DFT results

We ran r2SCAN meta-GGA on Pt6InSb in P4/mmm and found that its unit cell volume (Z = 1) is 130.9 Å³ and its volume per atom is 16.36 Å³.
We ran vdW-DF2 on VNb₄ZrN₆ in R3 and found that its unit cell volume (hexagonal axes) is 407.5 Å³ and its number of formula units Z is 3.
When B2 AlRu in Pm-3m is calculated with DFT (PBE), the unit cell volume is 27.06 Å³ and the number of formula units Z is 1.
We ran HSE06 hybrid DFT on Cd2Pb2SeS3 in C2 and found that its unit cell volume is 384.8 Å³ and its number of formula units Z is 2.
When GaScN₂ in C2/m is calculated with DFT (PBEsol), the unit cell volume is 165.7 Å³ and the number of formula units Z is 4.
We ran MS2 on ScLaCuGa in F-43m and found that its unit cell volume (16 atoms) is 346.7 Å³.
When Cu₂BaO₂ in I4₁/amd is calculated with SevenNet-0 (machine-learned potential), the unit cell volume is 339.8 Å³ and the number of formula units Z is 4.
When Ga₃Be₄Ge₂As₃Te₄ in P222₁ is calculated with r2SCAN+rVV10, the unit cell volume (Z = 2) is 721.6 Å³.
We ran DFT (PBE) on NbTaCN in P3m1 and found that its unit cell volume is 54.52 Å³ and its number of atoms in the cell is 4.
When TiGa₂O₂ in P2/m is calculated with r2SCAN meta-GGA, the unit cell volume is 1136 Å³ and the number of atoms in the cell is 75.
When CuRu₂Hf in P4/mmm is calculated with DFT (PBEsol), the unit cell volume (Z = 1) is 57.24 Å³ and the volume per atom is 14.31 Å³.
We ran r2SCAN meta-GGA on GaCo₃Sc₂ in P6₃/mmc and found that its unit cell volume is 174.4 Å³ and its number of atoms in the cell is 12.